LaBa₂As₂Cl (Pmmn) by HSE -> calculated smallest direct gap 0.90 eV, density ρ 4.85 g/cm³, energy relative to the most stable decomposition products 44 meV atom⁻¹